According to HSE06+SOC, free carriers (electrons) in BeCdGe$_2$As$_4$ [I$\bar{4}$, No. 82] has a Seebeck coefficient at 900 K (doping 1e+18 per cm³) of -525 μV/K, a Seebeck coefficient at 900 K (doping 1e+19 per cm³) of -346 μV/K, a Seebeck coefficient at 900 K (doping 1e+20 per cm³) of -176 μV/K and a Seebeck coefficient at 900 K (doping 1e+21 per cm³) of -99 μV/K.

At the r2SCAN+rVV10 level, La$_8$Bi$_5$As [I$\bar{4}$, No. 82] shows a field gradient Vzz (As) of 8.13 ×10²¹ V/m², a field gradient's asymmetry (As) of 0.00, a quadrupole coupling size (As) of 61.1 MHz and a highest NQR line (As) of 30.6 MHz.

At the HSE06 level, HgInPSe [R3m, No. 160] shows a calculated band gap of 0.60 eV.

At the r2SCAN level, the (10-11) surface of Zr5AlSn3 [P63/mcm] (ending in half a plane of Al over Zr) shows a work function of 3.80 eV.

At the HSE06 level, SrMnF$_5$ [C2/c, No. 15] (remark: not the ground state) shows a calculated gap between filled and empty levels of 3.139 eV and a largest spin moment on one atom of 3.765 μB.

At the HSE06 level, Lu3Au3Sb4 [I-43d] shows a calculated widest gap near the Fermi level of 0.985 eV and a calculated gap between filled and empty levels of 0.985 eV.

At the r2SCAN+rVV10 level, a film of NiAs-type RhTe(10$\bar{1}$0) on cubic Si(100) shows a shortest distance across of 2.35 Å.

According to r2SCAN, Cu$_2$AuZn$_3$ [Cmmm, No. 65] has an elastic constant (C11) of 176 GPa, an elastic constant (C12) of 96.7 GPa, an elastic constant (C13) of 131 GPa, an elastic constant (C22) of 172 GPa, an elastic constant (C23) of 128 GPa and an elastic constant (C33) of 147 GPa.

According to r2SCAN+U, MgVO$_2$ [Fd$\bar{3}$m, No. 227] has a mean on site force constant (Mg) of 179 N/m, a mean on site force constant (V) of 244 N/m and a mean on site force constant (O) of 193 N/m.

At the r2SCAN+rVV10 level, BaAu2SnSe4 [C2221] shows a shear modulus of 13.5 GPa, a Young's modulus of 35.7 GPa, a Poisson ratio of 0.32, a density of 7.12 g/cm³, a hydrostatic bulk modulus of 31.0 GPa and a universal anisotropy index of 0.71.

At the r2SCAN level, Cd$_2$(AsO$_4$)F [C2/c, No. 15] shows an elastic constant (C11) of 132 GPa, an elastic constant (C12) of 73.1 GPa, an elastic constant (C13) of 76.0 GPa, an elastic constant (C22) of 159 GPa, an elastic constant (C23) of 63.1 GPa and an elastic constant (C33) of 130 GPa.

According to HSE12, CuAl$_3$P$_2$S$_2$ [P$\bar{4}$m2, No. 115] has a calculated band gap of 2.58 eV.

At the r2SCAN level, the (101) surface of SrPdAgGe2 [I-4m2] (ending in Ag over Ge) shows a work function of 4.63 eV.

According to r2SCAN, CaNbAl$_{11}$ [C2/m, No. 12] has a mean Bader charge (Ca) of 1.35 e, a mean Bader charge (Nb) of -0.83 e and a mean Bader charge (Al) of -0.05 e.

According to r2SCAN, ScHf$_2$Pt$_2$ [P4/mbm, No. 127] has a field gradient Vzz (Sc) of 5.37 ×10²¹ V/m², a field gradient's asymmetry (Sc) of 0.00, a quadrupole coupling size (Sc) of 28.6 MHz and a highest NQR line (Sc) of 6.12 MHz.

According to HSE06+SOC, electrons in Li3N [P6/mmm] has a Seebeck coefficient at 600 K (doping 1e+18 per cm³) of -560 μV/K, a Seebeck coefficient at 600 K (doping 1e+19 per cm³) of -366 μV/K, a Seebeck coefficient at 600 K (doping 1e+20 per cm³) of -194 μV/K and a Seebeck coefficient at 600 K (doping 1e+21 per cm³) of -64 μV/K.

According to r2SCAN, ordered In$_{0.5}$Ga$_{0.5}$F$_3$ [R$\bar{3}$, No. 148] has a volume of 13.0 Å³ per atom.

At the r2SCAN+rVV10 level, Sr2SiSe2S2 [P21/m] shows an electrons per atom (filled shells, Si 3p) of 2.3, an electrons per atom (filled shells, Se 4p) of 5.0, a band centre from the valence band top (filled shells, Se 4p) of -1.90 eV, an electrons per atom (filled shells, S 3p) of 5.1 and a band centre from the valence band top (filled shells, S 3p) of -2.11 eV.

At the LAK level, ordered Sn$_{0.5}$Si$_{0.5}$O$_2$ [P2/c, No. 13] (remark: doubtful: it includes the strain energy of another functional's geometry) shows an energy of formation of -2.36 eV per atom.

At the r2SCAN+rVV10 level, amorphous Hf74Ti14La12 oxide (remark: a learned potential made the glass) shows a Cahill-Pohl minimum thermal conductivity at 300 K of 0.89 W/(m K), a Cahill-Pohl minimum thermal conductivity at high temperature of 0.98 W/(m K), a longitudinal speed of sound of 4.75 km/s and a transverse speed of sound of 2.42 km/s.

According to r2SCAN, Ba2PtAg [P21/m] has a states at the Fermi level per eV per atom of its element (Ba 5d) of 0.69, a states at the Fermi level per eV per atom of its element (Pt 5d) of 0.10 and a states at the Fermi level per eV per atom of its element (Ag 4d) of 0.022.

At the r2SCAN level, TiCoIn [Cmcm, No. 63] shows a field gradient Vzz (Ti) of 4.79 ×10²¹ V/m², a field gradient's asymmetry (Ti) of 0.70, a quadrupole coupling size (Ti) of 28.6 MHz, a highest NQR line (Ti) of 5.82 MHz, a field gradient Vzz (Co) of 7.24 ×10²¹ V/m² and a field gradient's asymmetry (Co) of 0.34.

According to r2SCAN, MnAu$_3$Zn$_4$ [C2/m, No. 12] has a states at the Fermi level of 0.27 per eV per atom.

According to PBEsol, Ru2AlCu [R-3m] has a lowest optical phonon at the zone centre (negative if imaginary) of 81.77 cm⁻¹.